Computed values

- K2Ag2SnTe4 in Fmm2: HSE06 hybrid DFT calculated VBM–CBM gap 0.99 eV
- orthorhombic FeAlTiO5 in Cmc21: r2SCAN+U site magnetic moment (max.) 3.88 μB, saturation magnetic polarisation Js 0.00 T, energy advantage of parallel spin alignment over the best alternative arrangement -95 meV per magnetic atom
- Cu2ScGaO4 in P-3m1, N on O's site, site 2d at 1/3 2/3 0.42, in the growth that favours it most: r2SCAN with HSE06 band edges (remark: further charges may be stable) charge-state 0 formation energy (EF at the VB maximum) 3.58 eV, charge-state -1 formation energy (EF at the VB maximum) 4.16 eV
- monoclinic Li2Mg8Ni in C2/m: r2SCAN meta-GGA width of the hyperbolic region 0.00 eV, average interband ε₂ between 800 and 2500 nm 31
- BaGa2Se4 in Cccm: HSE06 hybrid DFT calculated VBM–CBM gap 2.81 eV
- monoclinic Sc5O7 in C2/m: r2SCAN meta-GGA energy width ΔE of the transparent range above the lowest plasmon resonance 0.00 eV, photon-energy span of the hyperbolic band 0.26 eV, chroma in the L*a*b* color space 10, CIE L* 30, CIELAB a* 6, yellowness (b*) -8
- triclinic strontium germanate (SrGeO3) in P-1, hole-type charge carriers: r2SCAN + SOC (remark: The holes are so heavy that they may hop rather than move in bands, which the calculation assumes) Seebeck coefficient at 300 K and a carrier concentration of 1e+18 cm⁻³ 729 μV/K, Seebeck coefficient at 300 K and a carrier concentration of 1e+19 cm⁻³ 530 μV/K, Seebeck coefficient at 300 K and a carrier concentration of 1e+20 cm⁻³ 332 μV/K, Seebeck coefficient at 300 K and a carrier concentration of 1e+21 cm⁻³ 128 μV/K
- Li2TaNbO4 in P-6m2: r2SCAN shifted to the HSE06 gap calculated absorption edge offset above Eg 0.01 eV, photon energy at which the direct absorption coefficient reaches 10 μm⁻¹ 2.81 eV, 589 nm absorption coefficient due to k-conserving transitions 0.00 per μm, photovoltaic efficiency limit of a 0.5 μm film from direct optical transitions 16.3 %
- Mo2CoAl9 in P1, neutral Al-on-Mo antisite (next to 9 Al and 3 Co), 36-atom cell, from the pure elements: PET-OMat-S (machine-learned potential) formation enthalpy -0.11 eV
- hexagonal La2Pt7Al12 in P-6: r2SCAN meta-GGA La-5d N(EF) per eV per La atom 0.47, La-4f N(EF) per eV per La atom 0.050, Pt-5d N(EF) per eV per Pt atom 0.13, Al-3p N(EF) per eV per Al atom 0.19
- V2Mo in C2/m: r2SCAN meta-GGA ħω_p 6.57 eV, rms Fermi velocity ⟨v_F²⟩^(1/2) 4.71 ×10⁵ m/s, figure of merit ρ0λ 5.78 ×10⁻¹⁶ Ω m², minimum plasma energy ħω_p 5.70 eV, maximum plasma frequency 7.05 eV, ρλ along the most favorable axis 4.94 ×10⁻¹⁶ Ω m²
- tetragonal CaLa2AlN in P4/mmm: r2SCAN+rVV10 average partial charge on calcium by Bader partitioning 1.31 e, average partial charge on lanthanum by Bader partitioning 1.31 e, average partial charge on aluminum by Bader partitioning -2.05 e, average partial charge on nitrogen by Bader partitioning -1.89 e
- Sr2ZnO3 in Immm: r2SCAN meta-GGA elastic stiffness C11 155 GPa, elastic stiffness C12 48.6 GPa, elastic stiffness C13 42.1 GPa, elastic stiffness C22 177 GPa, elastic stiffness C23 118 GPa, elastic stiffness C33 203 GPa
- Li2PtF6 in P42/mnm, electrons: r2SCAN + SOC peak relaxation-time-normalized power factor at 300 K 33 ×10¹⁰ W/(m K² s), peak relaxation-time-normalized power factor at 600 K 34 ×10¹⁰ W/(m K² s), peak relaxation-time-normalized power factor at 900 K 30 ×10¹⁰ W/(m K² s)
- Cr(110) on C-ended Ti3AlC(001): r2SCAN+rVV10 work of separation W_sep 3.70 J/m², adhesion energy Wad (capped at twice the metal's surface energy) 3.70 J/m², interface spacing 1.68 angstrom
- KTlCuBr4 in P-1: r2SCAN+U+rVV10 Curie-Weiss temperature θCW -119 K
- Bi2GeSe4 in R-3m: r2SCAN+rVV10 mn* parallel to the (001) plane 0.15 mₑ, c-axis electron effective mass 0.89 mₑ
- monoclinic alumina (Al2O3) in C2/m: r2SCAN meta-GGA ratio of bulk modulus to shear modulus 1.79, vl 10.1 km s⁻¹, shear-wave speed cs 5.72 km s⁻¹, mean acoustic wave velocity 6.36 km s⁻¹, Debye characteristic temperature 903 K, theoretical minimum κL 2.7 W m-1 K-1; vs lab value: Al2O3 (corundum, R-3c): Debye temperature = 1030 K (from elastic constants, from room-temperature mean sound velocity); Al2O3 (phase not stated): longitudinal speed of sound = 10.8 km/s (298 K), transverse speed of sound = 6.24 km/s (ceramic, 99.5% alumina with aluminosilicate glass, density 3.89 g/cm3)
- tetragonal AgCd2GaTe4 in I-42m: r2SCAN and r2SCAN+rVV10 static k value 11.2
- InP(110)/CaIn2P2(10-10): r2SCAN+rVV10 with HSE06 band edges VBM of InP relative to CaIn2P2 -1.58 eV, CBM of InP relative to CaIn2P2 -1.34 eV
- ZnSi5As2 in P-4m2, temperature: 300: Boltzmann equation in r2SCAN average lattice thermal conductivity at 300 K (r2SCAN) 25.4 W m-1 K-1, smallest principal value of the lattice thermal conductivity tensor at 300 K from the Boltzmann transport equation with r²SCAN 14.64 W m-1 K-1, ratio of maximum to minimum directional lattice thermal conductivity at 300 K from the Boltzmann transport equation with the r2SCAN functional 2.10, average relative linewidth ⟨Γ/ω⟩ at 300 K from the r2SCAN phonon Boltzmann equation 0.44 %, Wigner coherence term as a fraction of the total lattice thermal conductivity at 300 K (r2SCAN, Boltzmann transport) 0.35 %
- monoclinic tantalum trisulfide(10-1) slab, terminated by S over 2 S: r2SCAN+rVV10 displacement of surface sulfur atoms away from the middle of the slab 0.04 angstrom
- trigonal Ba2Sr3Mg4 in P-3m1: r2SCAN meta-GGA first-neighbor distance r(Mg–Mg) 3.17 angstrom, Ba–Mg nearest-neighbor distance 3.54 angstrom, Sr–Mg nearest-neighbor distance 3.60 angstrom
- trigonal Mg3Cd3S4Se2 in P3m1, on the lattice of Mg3Zn3S4Se2: r2SCAN0 calculated lowest direct band-gap energy E_dir 3.703 eV
- ZnAl2S4(110)/cubic HfO2(110): r2SCAN+rVV10 with HSE06 band edges VBM of ZnAl2S4 relative to HfO2 1.26 eV, CBM of ZnAl2S4 relative to HfO2 -0.76 eV
- orthorhombic CuAsTe3 in Cmc21: r2SCAN+rVV10 K 51.1 GPa
- Rb2HgSnBr6 in R-3: r2SCAN+rVV10 average partial charge on rubidium by Bader partitioning 0.88 e, average partial charge on mercury by Bader partitioning 0.74 e, average partial charge on tin by Bader partitioning 1.22 e, average partial charge on bromine by Bader partitioning -0.62 e
- Heusler Cu2ZrAl(110) slab in Fm-3m, terminated by Cu2ZrAl over Cu2ZrAl: r2SCAN meta-GGA mean in-plane tensile surface stress 2.4 N/m
- orthorhombic ZrTaIr2 in Amm2: r2SCAN meta-GGA average interband ε₂ between 800 and 2500 nm 30
- TiAgAu in I4mm, on the lattice of TiPtAu: DFT-LDA N(E) within ~0.2 eV of EF 0.761 states/eV per atom, mean Fermi speed 1.526 10⁵ m/s, maximum site-projected spin moment 0.002 μB
- triclinic C11H14ClN3O3S in P-1: r2SCAN+rVV10 average partial charge on carbon by Bader partitioning 0.25 e, average partial charge on hydrogen by Bader partitioning 0.32 e, average partial charge on oxygen by Bader partitioning -1.24 e, average partial charge on nitrogen by Bader partitioning -1.02 e, average partial charge on sulfur by Bader partitioning 0.28 e, average partial charge on chlorine by Bader partitioning -0.78 e
- monoclinic Rb3CePu2O9 in Cm: r2SCAN+U net magnetic moment μ 0.00 μ_B/atom